PET-OMAD-S+D3(BJ) (machine-learned potential) gives a 2D form of monoclinic In$_{2}$SSe$_{2}$ (Cm, no. 8) (number of layers: 1) a cleavage energy of 0.5 J/m2.

PBE+D3(BJ) gives a 2D form of tetragonal Ti$_{2}$CO$_{2}$ (I$\bar{4}$m2, no. 119) (number of layers: 1) a cleavage energy of 0.6 J/m2.

rev-vdW-DF2 predicts that a 2D form of rhombohedral C (R$\bar{3}$m, no. 166) (3-layer slab) has a cleavage energy of 0.3 J/m2.

PET-OMAD-S+D3(BJ) (machine-learned potential) gives an ultrathin sheet of ordered Mg0.5Cd0.5Cl2 (C2/m, monoclinic) (2-layer slab) a cleavage energy of 0.3 J/m2.

PBE+D3 predicts that a 2D form of trigonal GaAlTe$_{2}$ (P3m1, no. 156) (number of layers: 1) has a cleavage energy of 0.2 J/m2.

SevenNet-l3i5+D3(BJ) (machine-learned potential) predicts that a 2D form of tetragonal YOI (P4/nmm, no. 129) (2-layer slab) has a cleavage energy of 0.3 J/m2.

rev-vdW-DF2 gives a 2D form of rhombohedral GeSb$_{2}$Se$_{4}$ (R3m, no. 160) (number of layers: 1) a cleavage energy of 0.4 J/m2.

PET-OMAD-S+D3(BJ) (machine-learned potential) predicts that a 2D form of trigonal HfO$_{2}$ (P$\bar{3}$m1, no. 164) (3-layer slab) has a cleavage energy of 0.6 J/m2.